When zeta-V2O5 is calculated with r²SCAN+U, the unit cell volume (42 atoms) is 523.7 Å³ and the volume per atom is 12.47 Å³. We ran DFT-r2SCAN on CdSrCsF6 (Imma, No. 74) and found that its unit cell volume (36 atoms) is 680.4 Å³ and its volume per atom is 18.90 Å³. When ZrPtS4 (P2/m) is calculated with HSE06+D3, the unit cell volume is 125.7 Å³ and the number of atoms in the cell is 6. We ran DFT-r2SCAN on ordered MgIn0.25Ga0.75 (P4/mmm, No. 123) and found that its unit cell volume is 158.6 Å³ and its number of atoms in the cell is 8. We ran PET-OMat-S (machine-learned potential) on PdRu3V8 (P4/mmm, No. 123) and found that its unit cell volume is 163.5 Å³ and its number of formula units Z is 1. We ran DFT-r2SCAN on CaSiP2 (P41212, No. 92) and found that its unit cell volume (Z = 16) is 1353 Å³. We ran DFT-PBE on AlCoNb2 (F-43m, No. 216) and found that its unit cell volume (Z = 4) is 248.9 Å³. We ran PET-OMAD-S (machine-learned potential) on ZrSrO3 (Cmcm, No. 63) and found that its unit cell volume (40 atoms) is 547.5 Å³. When GaAlNP (P3m1) is calculated with r²SCAN-L, the unit cell volume is 121.7 Å³ and the number of atoms in the cell is 8. We ran DFT-r2SCAN on Sr3Y2Si3 (R-3m) and found that its unit cell volume (hexagonal axes, Z = 3) is 872.4 Å³. We ran DFT-r2SCAN on Sn6Ni2Co5Sb (P6/mmm, No. 191) and found that its unit cell volume is 708.1 Å³, its number of formula units Z is 3 and its volume per atom is 16.86 Å³. When Nb3B2 (P4/mbm) is calculated with DFT-PBE, the unit cell volume is 127.5 Å³ and the number of atoms in the cell is 10.